1. NbNaO₃ (Fd3̄m): DFT-r2SCAN magnetic moment 0.00 μB per atom
2. AuMn₂N(112̄0) slab (R3̄m), 7.2 Å thick film: DFT-PBEsol magnetic moment 1.27 μB per atom
3. Rb2LiCrI6 (P-3m1): TASK magnetic moment 0.30 μB per atom
4. La3PuO8 (Cmcm): DFT-r2SCAN magnetic moment 0.00 μB per atom
5. CdSiP₂ (Pna2₁): HSEsol magnetic moment 0.00 μB per atom
6. In₂CuCo₂ (I4/mmm), +2.4% strain along [100], no Poisson relaxation: vdW-DF2 magnetic moment 0.56 μB per atom
7. Ti6N5 (C2/m): DFT-r2SCAN magnetic moment 0.00 μB per atom
8. Cu₆YO₈ (Fm3̄m): r²SCAN+U magnetic moment 0.07 μB per atom
9. FeMn₃N (Cmmm): DFT-r2SCAN magnetic moment 0.00 μB per atom
10. Co4MnO8 (P21/c): DFT-HSE06 magnetic moment 0.00 μB per atom
11. GaNiAuTi (F4̄3m), in the TiPdNiGa lattice: LAK magnetic moment 0.00 μB per atom
12. MnLiF₃ (Pc): r²SCAN+U magnetic moment 0.00 μB per atom
13. Hf4Fe (I4/m), at 6 GPa: DFT-HSE06 magnetic moment 0.01 μB per atom
14. Np₃Pb₂S₈ (C2/m): r²SCAN+rVV10 magnetic moment 0.00 μB per atom
15. MnGa2S4 (P-42m): DFT-r2SCAN magnetic moment 0.00 μB per atom
16. PtMnTi₂Sb₂ (R3m): DFT-r2SCAN magnetic moment 0.17 μB per atom